Simulation summary

formula; space group; system; functional; remark; result
NiLaAs2; P4/nmm; biaxial ε∥ = -1%, (001) plane; HISS+SOC; -; average volume per atom 20.1 Å³/atom
PdRu2O6; P321; -; HSE06 hybrid DFT; -; calculated minimum direct band gap 0.95 eV
NiGdO2; C2/m; -; a test of r2SCAN+U's magnetic order (no splitting calculated); not an altermagnet; mean altermagnetic spin-splitting energy calculated with the HSE06 hybrid functional 0.000 eV
PbNi3P4O14; P2_1/c; -; r2SCAN+U shifted to the HSE06 gap; -; "n (E ∥ b, λ = 589 nm) 1.79; refractive index for 589 nm light polarised at an angle of 36° to the a-axis 1.79; refractive index (589 nm, 14° from c) 1.81"